r2SCAN+rVV10 gives Na3SbTe3 [P31m] a calculated density of 4.11 g/cm³, an energy relative to the most stable decomposition products of 138 meV per atom and an E_coh per atom of 2.60 eV/atom.

DFT (r2SCAN) predicts that LiTi3O5 [Cm] has a calculated density of 4.42 g/cm³, an E_coh per atom of 6.33 eV/atom and a total DOS at the Fermi energy of 0.259 per eV per atom.

r2SCAN+rVV10 predicts that Cs2PbGeI6 [R-3] has a ΔEf of -1.03 eV/atom.

DFT (r2SCAN) gives Pb2MgSeTe2 [I4mm] a cell length a of 4.437 Å, a lattice parameter c of 18.55 Å, a calculated density of 7.029 g/cm³, a mean nearest-neighbor separation of 2.947 Å and a minimum distance between any two atoms of 2.694 Å.

r2SCAN, at 300 K with vibrations predicts that La4PdTl12 [Im-3m] has a r2SCAN volume at 300 K including vibrational effects of 28.26 Å³ per atom.

DFT (r2SCAN) gives ScUO4 [Ibam] an atomic volume of 11.8 Å³ per atom.

hybrid DFT (HSE06) predicts that CuHgAlCl6 [C2] has a calculated minimum direct band gap of 3.87 eV.

DFT (PBEsol) gives ordered PbTe0.75S0.25 [Pm-3m] an atomic volume of 31.6 Å³ per atom.

r2SCAN+rVV10 predicts that UTiPN [P4/nmm] has a calculated density of 8.62 g/cm³, an energy relative to the most stable decomposition products of 271 meV per atom, an E_coh per atom of 6.20 eV/atom and a total DOS at the Fermi energy of 0.74 per eV per atom.

DFT (r2SCAN) predicts that CsZnCl3 [R3m] has a calculated density of 3.36 g/cm³, an energy relative to the most stable decomposition products of 63 meV per atom and an E_coh per atom of 2.95 eV/atom.

DFT (r2SCAN) gives PbCd(CO3)2 [R-3] a net magnetic moment μ of 0.00 Bohr magnetons per atom.

r2SCAN+rVV10 predicts that CsCrP [P21/m] has an atomic volume of 35.7 Å³ per atom.

r2SCAN+rVV10 gives wurtzite-stannite Cu2CdSiS4 a calculated density of 4.35 g/cm³, an energy relative to the most stable decomposition products of -16 meV per atom and an E_coh per atom of 3.98 eV/atom. Measurements on it find a density of 4.27 g/cm³ (orthorhombic, X-ray density).

DFT (PBEsol) gives hexagonal sodium antimonide [P63/mmc] ((0001)-plane biaxial strain: +2%, cell clamped out of plane) a directionally averaged hole effective mass (harmonic mean) of 0.163 m₀, an E_strain of 2.663 meV per atom and an avg. in-plane stress (+ = tension) of 1.079 GPa.

DFT (r2SCAN) predicts that Mo3Ru3H5 [P3m1] has a calculated density of 10.26 g/cm³, an energy relative to the most stable decomposition products of -8 meV per atom, an E_coh per atom of 4.35 eV/atom and a total DOS at the Fermi energy of 0.37 per eV per atom.

r2SCAN+rVV10 gives TlYSe2 [P63/mmc] a ΔEf of -1.60 eV/atom.